Ag₇Al₃ [#12], shear strain of +0.75% between the [001] and [010] directions
functional: r²SCAN
strain energy per atom: 0.180 meV atom⁻¹
σ_shear: 0.459 GPa

Au2Ag2Ga [P4/mbm], -3% uniaxial strain along [110], other dimensions held
functional: MACE-MPA-0 (machine-learned potential)
strain energy per atom: 7.264 meV atom⁻¹
uniaxial normal stress (compression negative): -4.210 GPa

AlB₂N₃ [#115], +1.5% (001) biaxial strain, out-of-plane dimension fixed
functional: GGA-PBEsol
strain energy per atom: 6.871 meV atom⁻¹
average in-plane stress (tensile positive): 10.20 GPa

CuZn3Te4 [P-43m], -2% biaxial strain in the (110) plane
functional: MACE-MPA-0 (machine-learned potential)
strain energy per atom: 4.937 meV atom⁻¹
average in-plane stress (tensile positive): -1.339 GPa

BaV₂PdO₈ [#147], (112̄0)-plane biaxial strain: +1%
functional: GGA-PBEsol
strain energy per atom: 0.828 meV atom⁻¹
average in-plane stress (tensile positive): 0.935 GPa

SiS₂ [#33], +1.5% (001) biaxial strain, out-of-plane dimension fixed
functional: GGA-PBEsol
strain energy per atom: 1.909 meV atom⁻¹
average in-plane stress (tensile positive): 0.907 GPa

famatinite-type In3GaAs4 [I-42m], +1.5% uniaxial strain along [001]
functional: GGA-PBEsol
strain energy per atom: 0.994 meV atom⁻¹
uniaxial normal stress (compression negative): 0.821 GPa

CeCo₃B₂ [#191], (0001)-plane biaxial strain: +1%
functional: PET-OMat-S (machine-learned potential)
strain energy per atom: 1.928 meV atom⁻¹
average in-plane stress (tensile positive): 2.651 GPa

cubic BaSi₂, (001)-plane biaxial strain: +1.2%
functional: SG4
strain energy per atom: 1.976 meV atom⁻¹
average in-plane stress (tensile positive): 1.113 GPa

MnFe₂ZnN [#123], (110)-plane biaxial strain: -1%
functional: PET-OMat-S (machine-learned potential)
strain energy per atom: 1.311 meV atom⁻¹
average in-plane stress (tensile positive): -1.931 GPa

TiPdGe [#189], [112̄0] axis strained uniaxially by -0.5%
functional: PET-OMat-S (machine-learned potential)
strain energy per atom: 0.174 meV atom⁻¹
uniaxial normal stress (compression negative): -0.669 GPa

spinel CdAl₂O₄, shear strain of +4.5% between the [110] and [001] directions
functional: r²SCAN+rVV10
strain energy per atom: 6.905 meV atom⁻¹
σ_shear: 4.731 GPa